crystal & space group & functional & result \\
\hline
monoclinic Tl$_2$FeCl$_4$ & P2$_1$, #4 & r²SCAN+U+rVV10 & energy above hull 51 meV/atom; density 5.08 g/cm³; formation energy with spin-orbit coupling -1.105 eV/atom \\
orthorhombic K$_5$TcO$_4$F$_2$ & Amm2, #38 & r2SCAN meta-GGA & energy above hull 5 meV/atom; cohesive energy 4.09 eV/atom; density 2.80 g/cm³ \\